At the r2SCAN meta-GGA level, a (110) slab of orthorhombic NaNpO2(CO3) (space group Pmn2_1) (terminated by O over a half-occupied layer of Np2O4, C, O and O) shows an atom-projected moment m of the Np atoms closest to the surface of 1.53 Bohr magnetons.
At the r2SCAN meta-GGA level, CaRu2Ge2 (space group Fddd) shows a heat of formation of -0.5 eV/atom.
According to PET-OMat-S (machine-learned potential), tetragonal Zr2Sn2FeCo (space group P42_12) has a softest optical mode frequency at q = 0 (negative if unstable) of 63.11 1/cm.
At the r2SCAN meta-GGA level, orthorhombic V2WCr3 (space group Cmmm) shows an elastic tensor component C44 of 56.4 GPa, an elastic tensor component C55 of 54.7 GPa and an elastic tensor component C66 of 120 GPa.